Calculated properties

1. ZrRh5Si (space group P4/mmm): DFT (r2SCAN) L* (CIELAB colour) 77, CIELAB red-green coordinate a* 3, colour coordinate b* -4, CIELAB chroma C* 5
2. monoclinic NbSb2(001)/cubic ScPt(110) interface: r²SCAN+rVV10 W_sep 2.41 J/m², minimum atom–atom distance between film and substrate 2.61 Å, work function difference (NbSb2 minus ScPt) 0.0860 eV
3. Sc4NiPt2 (space group R-3m): DFT (r2SCAN) interband part of Im ε(ω) at a photon energy of 0.5 eV 38, interband part of Im ε(ω) at a photon energy of 0.75 eV 36, interband part of Im ε(ω) at a photon energy of 1 eV 38, interband part of Im ε(ω) at a photon energy of 1.25 eV 26, interband part of Im ε(ω) at a photon energy of 1.5 eV 21, interband part of Im ε(ω) at a photon energy of 2 eV 9.5
4. Sr2BiRuO6 (space group P21/c): DFT (r2SCAN) phonon cutoff frequency 666 1/cm, DOS-weighted average phonon frequency ωav 267 1/cm, first-moment Debye temperature 512 K, largest phonon DOS gap 48 1/cm, ZPE 49.6 meV atom⁻¹, specific heat at constant volume at 298 K 0.364 J g⁻¹ K⁻¹
5. LaFeSn3 (space group I4mm): DFT (r2SCAN) electron occupation of the 5d subshell per lanthanum atom 2.2, centre of gravity of the occupied La 5d states with respect to the Fermi energy -2.42 eV, electron occupation of the 4f subshell per lanthanum atom 0.2, centre of gravity of the occupied La 4f states with respect to the Fermi energy -1.21 eV, electron occupation of the 3d subshell per iron atom 6.9, centre of gravity of the occupied Fe 3d states with respect to the Fermi energy -2.17 eV
6. AgCu2AlSe4 (space group I-42m): DFT (r2SCAN) G 11.2 GPa, tensile modulus 31.7 GPa, ν 0.42, theoretical density 5.37 g/cm3, bulk modulus −V(∂P/∂V) 67.0 GPa, universal elastic anisotropy (AU) 3.4
7. TiAuAg2 (space group I4/mmm), at the lattice parameters of ScAuAg2: DFT-PBEsol mean nearest-neighbour distance 2.881 Å, average of the 12 shortest interatomic distances from the Ti site 2.908 Å
8. In2UI4Cl2 (space group C2/m): r²SCAN+rVV10 energy cost of exfoliation per unit area (ΔE_exf) 14.0 meV/Å^2, exfoliation energy 84 meV atom⁻¹, monolayer IP 5.73 eV